First-principles data

We ran r²SCAN+U on AcCoAsO6 [C2] and found that its average electron effective mass is 17.00 m0.